Calculated properties

- CuIn3P2S2 [P-4m2], electrons: HSE06 + spin-orbit coupling S at carrier concentration 1e+18 cm⁻³ and T = 300 K -218 μV K⁻¹, S at carrier concentration 1e+19 cm⁻³ and T = 300 K -76 μV K⁻¹, S at carrier concentration 1e+20 cm⁻³ and T = 300 K -22 μV K⁻¹
- KScH2As2O8 [C2/c], n-type carriers: HSE06 + spin-orbit coupling S at carrier concentration 1e+18 cm⁻³ and T = 300 K -413 μV K⁻¹, S at carrier concentration 1e+19 cm⁻³ and T = 300 K -221 μV K⁻¹, S at carrier concentration 1e+20 cm⁻³ and T = 300 K -73 μV K⁻¹
- AgP3Se6 [C2], n-type carriers: r2SCAN + spin-orbit coupling (remark: The undoped crystal's own electrons and holes change the coefficient by 10 μV/K or more up to 10¹⁸ per cm³ at 900 K, and the second set's often at heavier doping and lower temperature too. Those values hang on the gap, and on giving electrons and holes the same relaxation time. r2SCAN usually makes a gap too narrow. HSE06 gives these bands a gap of 1.38 eV) S at carrier concentration 1e+18 cm⁻³ and T = 300 K -479 μV K⁻¹, S at carrier concentration 1e+19 cm⁻³ and T = 300 K -288 μV K⁻¹, S at carrier concentration 1e+20 cm⁻³ and T = 300 K -133 μV K⁻¹, S at carrier concentration 1e+21 cm⁻³ and T = 300 K -47 μV K⁻¹
- matlockite-type SrClF [P4/nmm], holes: HSE06 + spin-orbit coupling S at carrier concentration 1e+18 cm⁻³ and T = 300 K 706 μV K⁻¹, S at carrier concentration 1e+19 cm⁻³ and T = 300 K 508 μV K⁻¹, S at carrier concentration 1e+20 cm⁻³ and T = 300 K 314 μV K⁻¹, S at carrier concentration 1e+21 cm⁻³ and T = 300 K 143 μV K⁻¹